Mg3Ag2Zn5 [P-1] by r²SCAN => formation energy relative to the convex hull 44 meV per atom, cohesive energy (E_coh) 1.94 eV/atom, DOS(E_F) 0.23 per eV per atom, unrenormalized Sommerfeld coefficient γ_0 5.4 mJ/(mol K²), mass per unit volume 6.14 g cm⁻³
CSScZr [#164] by r²SCAN => formation energy relative to the convex hull 30 meV per atom, cohesive energy (E_coh) 6.62 eV/atom, DOS(E_F) 0.23 per eV per atom, unrenormalized Sommerfeld coefficient γ_0 2.20 mJ/(mol K²), mass per unit volume 4.84 g cm⁻³
In5LaY4 [#123] by r²SCAN => formation energy relative to the convex hull 17 meV per atom, cohesive energy (E_coh) 3.86 eV/atom, DOS(E_F) 0.48 per eV per atom, unrenormalized Sommerfeld coefficient γ_0 11.3 mJ/(mol K²), mass per unit volume 6.49 g cm⁻³
LaSe4Y3 [#194] by r2SCAN+rVV10 => formation energy relative to the convex hull 8 meV per atom, cohesive energy (E_coh) 5.60 eV/atom, DOS(E_F) 0.49 per eV per atom, unrenormalized Sommerfeld coefficient γ_0 9.36 mJ/(mol K²), mass per unit volume 6.05 g cm⁻³
CeGePt [#59] by r²SCAN => formation energy relative to the convex hull 0.0 meV per atom, cohesive energy (E_coh) 5.68 eV/atom, DOS(E_F) 0.78 per eV per atom, unrenormalized Sommerfeld coefficient γ_0 5.55 mJ/(mol K²), mass per unit volume 10.82 g cm⁻³, formation energy with SOC -1.158 eV/atom
AlAu3Ba [#71] by r²SCAN => formation energy relative to the convex hull 61 meV per atom, cohesive energy (E_coh) 3.83 eV/atom, DOS(E_F) 0.37 per eV per atom, unrenormalized Sommerfeld coefficient γ_0 4.40 mJ/(mol K²), mass per unit volume 10.2 g cm⁻³, formation energy with SOC -0.647 eV/atom
BaIrGe2 [Cmcm] by r²SCAN => formation energy relative to the convex hull 82 meV per atom, cohesive energy (E_coh) 4.82 eV/atom, DOS(E_F) 0.51 per eV per atom, unrenormalized Sommerfeld coefficient γ_0 4.84 mJ/(mol K²), mass per unit volume 8.62 g cm⁻³, formation energy with SOC -0.586 eV/atom
NiZn3 [#194] by r²SCAN => formation energy relative to the convex hull 34 meV per atom, cohesive energy (E_coh) 2.44 eV/atom, DOS(E_F) 0.37 per eV per atom, unrenormalized Sommerfeld coefficient γ_0 3.48 mJ/(mol K²), mass per unit volume 8.42 g cm⁻³
CsPtWO6 [Imma] by r²SCAN => formation energy relative to the convex hull 62 meV per atom, cohesive energy (E_coh) 5.10 eV/atom, DOS(E_F) 0.31 per eV per atom, unrenormalized Sommerfeld coefficient γ_0 6.57 mJ/(mol K²), mass per unit volume 7.52 g cm⁻³, formation energy with SOC -1.625 eV/atom
InLa5Mg2 [#139] by r²SCAN => formation energy relative to the convex hull 81 meV per atom, cohesive energy (E_coh) 3.36 eV/atom, DOS(E_F) 1.20 per eV per atom, unrenormalized Sommerfeld coefficient γ_0 22.56 mJ/(mol K²), mass per unit volume 5.47 g cm⁻³
TeY4Zn [#62] by r²SCAN => formation energy relative to the convex hull 44 meV per atom, cohesive energy (E_coh) 4.00 eV/atom, DOS(E_F) 0.78 per eV per atom, unrenormalized Sommerfeld coefficient γ_0 11.04 mJ/(mol K²), mass per unit volume 5.54 g cm⁻³, formation energy with SOC -0.624 eV/atom
CuIrSr6 [#12] by r2SCAN+rVV10 => formation energy relative to the convex hull 60 meV per atom, cohesive energy (E_coh) 2.98 eV/atom, DOS(E_F) 0.67 per eV per atom, unrenormalized Sommerfeld coefficient γ_0 12.64 mJ/(mol K²), mass per unit volume 3.83 g cm⁻³, formation energy with SOC -0.040 eV/atom
C2Sc4SiSn [#187] by r²SCAN => formation energy relative to the convex hull 76 meV per atom, cohesive energy (E_coh) 5.62 eV/atom, DOS(E_F) 0.20 per eV per atom, unrenormalized Sommerfeld coefficient γ_0 3.84 mJ/(mol K²), mass per unit volume 4.20 g cm⁻³, formation energy with SOC -0.711 eV/atom
beta-NbPt3 by r²SCAN => formation energy relative to the convex hull 0.0 meV per atom, cohesive energy (E_coh) 6.59 eV/atom, DOS(E_F) 0.40 per eV per atom, unrenormalized Sommerfeld coefficient γ_0 3.80 mJ/(mol K²), mass per unit volume 17.99 g cm⁻³, formation energy with SOC -0.701 eV/atom
FeIrS4 [#14] by r²SCAN => formation energy relative to the convex hull 82 meV per atom, cohesive energy (E_coh) 4.37 eV/atom, DOS(E_F) 0.54 per eV per atom, unrenormalized Sommerfeld coefficient γ_0 7.56 mJ/(mol K²), mass per unit volume 7.30 g cm⁻³, formation energy with SOC -0.434 eV/atom
AgLa2Ni4Sb3 [#115] by r²SCAN => formation energy relative to the convex hull 24 meV per atom, cohesive energy (E_coh) 4.35 eV/atom, DOS(E_F) 0.44 per eV per atom, unrenormalized Sommerfeld coefficient γ_0 10.5 mJ/(mol K²), mass per unit volume 8.29 g cm⁻³, formation energy with SOC -0.652 eV/atom
CaIn6Y [#123] by r²SCAN => formation energy relative to the convex hull 20 meV per atom, cohesive energy (E_coh) 3.04 eV/atom, DOS(E_F) 0.49 per eV per atom, unrenormalized Sommerfeld coefficient γ_0 9.36 mJ/(mol K²), mass per unit volume 6.79 g cm⁻³
La4Co3In16 [P4/mmm] by r²SCAN => formation energy relative to the convex hull 29 meV per atom, cohesive energy (E_coh) 3.36 eV/atom, DOS(E_F) 0.27 per eV per atom, unrenormalized Sommerfeld coefficient γ_0 14.7 mJ/(mol K²), mass per unit volume 7.77 g cm⁻³
La7Co2Ag2 [Imm2] by r²SCAN => formation energy relative to the convex hull 89 meV per atom, cohesive energy (E_coh) 3.93 eV/atom, DOS(E_F) 0.99 per eV per atom, unrenormalized Sommerfeld coefficient γ_0 25.6 mJ/(mol K²), mass per unit volume 6.86 g cm⁻³
Fe4PdPt3 [#47] by r²SCAN => formation energy relative to the convex hull 3 meV per atom, cohesive energy (E_coh) 5.26 eV/atom, DOS(E_F) 0.62 per eV per atom, unrenormalized Sommerfeld coefficient γ_0 11.68 mJ/(mol K²), mass per unit volume 13.7 g cm⁻³, formation energy with SOC -0.277 eV/atom
Gd2PtRu [#123] by r²SCAN => formation energy relative to the convex hull 9 meV per atom, cohesive energy (E_coh) 5.77 eV/atom, DOS(E_F) 0.24 per eV per atom, unrenormalized Sommerfeld coefficient γ_0 2.28 mJ/(mol K²), mass per unit volume 12.17 g cm⁻³, formation energy with SOC -0.744 eV/atom
ZrAgAu [P-6m2] by r²SCAN => formation energy relative to the convex hull 65 meV per atom, cohesive energy (E_coh) 4.33 eV/atom, DOS(E_F) 0.64 per eV per atom, unrenormalized Sommerfeld coefficient γ_0 4.53 mJ/(mol K²), mass per unit volume 11.84 g cm⁻³, formation energy with SOC -0.356 eV/atom
CdGe2Y2 [#127] by r²SCAN => formation energy relative to the convex hull 0.0 meV per atom, cohesive energy (E_coh) 4.23 eV/atom, DOS(E_F) 0.29 per eV per atom, unrenormalized Sommerfeld coefficient γ_0 3.40 mJ/(mol K²), mass per unit volume 6.47 g cm⁻³
MnRu6Ti5 [#71] by r²SCAN => formation energy relative to the convex hull 4 meV per atom, cohesive energy (E_coh) 6.08 eV/atom, DOS(E_F) 0.52 per eV per atom, unrenormalized Sommerfeld coefficient γ_0 14.6 mJ/(mol K²), mass per unit volume 8.72 g cm⁻³